{"compound": "orthorhombic Ca3Zn2Sn3 intermetallic", "space_group": "#63", "method": "DFT (r2SCAN)", "bulk modulus [GPa]": 48}
{"compound": "hexagonal Pd2PoTe", "space_group": "#187", "method": "DFT (PBEsol)", "bulk modulus [GPa]": 111}
{"compound": "hexagonal ordered Rb0.5K0.5S", "space_group": "#189", "method": "r²SCAN+rVV10", "bulk modulus [GPa]": 21}
{"compound": "tetragonal Sc3Ir2Cu intermetallic", "space_group": "#123", "method": "PET-OMAD-S (machine-learned potential)", "bulk modulus [GPa]": 129}